According to rVV10, Cu₂ZrTe₃ (#11) has a bulk modulus of 28 GPa.